Computed values

With HSE06 + spin-orbit coupling, we obtain for holes in PON (Cc) an absolute Seebeck coefficient S(T = 300 K) at doping level N = 1e+18 cm⁻³ of 572 μV/K, an absolute Seebeck coefficient S(T = 300 K) at doping level N = 1e+19 cm⁻³ of 375 μV/K, an absolute Seebeck coefficient S(T = 300 K) at doping level N = 1e+20 cm⁻³ of 190 μV/K and an absolute Seebeck coefficient S(T = 300 K) at doping level N = 1e+21 cm⁻³ of 83 μV/K.

With HSE06 + spin-orbit coupling, we obtain for p-type carriers in C₅Ca₄Ni₃ (C2/m) an absolute Seebeck coefficient S(T = 300 K) at doping level N = 1e+20 cm⁻³ of 0 μV/K and an absolute Seebeck coefficient S(T = 300 K) at doping level N = 1e+21 cm⁻³ of -2 μV/K.

With r²SCAN + spin-orbit coupling, we obtain for p-type carriers in BiNb₃O₉ (P2₁/m) an absolute Seebeck coefficient S(T = 300 K) at doping level N = 1e+18 cm⁻³ of 658 μV/K, an absolute Seebeck coefficient S(T = 300 K) at doping level N = 1e+19 cm⁻³ of 460 μV/K, an absolute Seebeck coefficient S(T = 300 K) at doping level N = 1e+20 cm⁻³ of 265 μV/K and an absolute Seebeck coefficient S(T = 300 K) at doping level N = 1e+21 cm⁻³ of 92 μV/K.

With HSE06 + spin-orbit coupling, we obtain for conduction electrons in Be₂N₃P (Cmc2₁) an absolute Seebeck coefficient S(T = 300 K) at doping level N = 1e+18 cm⁻³ of -418 μV/K, an absolute Seebeck coefficient S(T = 300 K) at doping level N = 1e+19 cm⁻³ of -226 μV/K, an absolute Seebeck coefficient S(T = 300 K) at doping level N = 1e+20 cm⁻³ of -76 μV/K and an absolute Seebeck coefficient S(T = 300 K) at doping level N = 1e+21 cm⁻³ of -55 μV/K.